First-principles data

rhombohedral Y2GeBr2 (R-3m)
functional: r2SCAN+rVV10
overall nucleus-to-nucleus thickness of the 2D sheet: 6.69 Å
monolayer strain on release from the crystal: 0.0 %
d_interlayer (bulk): 9.77 Å
shortest interlayer contact distance d_min: 3.90 Å